First-principles data

* NiMn2O4 (nickel manganite) in Imma, no. 74, start: HSE06: spin-polarised G0W0@HSE06 (with PBE+U's spin-orbit coupling added) SOC-corrected G₀W₀ bandgap (HSE06 starting point) 1.81 eV, CBM spin splitting (G0W0+SOC, HSE06 starting point) 0.91 eV, separation between the CBM and the lowest empty d state in spin-orbit-corrected one-shot GW starting from HSE06 0.00 eV
* NiCdO2 in R-3m, no. 166, start: HSE06: spin-polarised G0W0@HSE06 (with PBE+U's spin-orbit coupling added) SOC-corrected G₀W₀ bandgap (HSE06 starting point) 2.35 eV, CBM spin splitting (G0W0+SOC, HSE06 starting point) 0.00 eV, separation between the CBM and the lowest empty d state in spin-orbit-corrected one-shot GW starting from HSE06 2.28 eV
* CrAsO4 (chromic arsenate) in I41md, no. 109, start: HSE06: spin-polarised G0W0@HSE06 (with PBE+U's spin-orbit coupling added) SOC-corrected G₀W₀ bandgap (HSE06 starting point) 2.59 eV, CBM spin splitting (G0W0+SOC, HSE06 starting point) 0.00 eV, separation between the CBM and the lowest empty d state in spin-orbit-corrected one-shot GW starting from HSE06 2.43 eV
* perovskite KNiF3 in Pm-3m, start: HSE06: spin-polarised G0W0@HSE06 (with PBE+U's spin-orbit coupling added) SOC-corrected G₀W₀ bandgap (HSE06 starting point) 8.83 eV, CBM spin splitting (G0W0+SOC, HSE06 starting point) 0.00 eV, separation between the CBM and the lowest empty d state in spin-orbit-corrected one-shot GW starting from HSE06 0.00 eV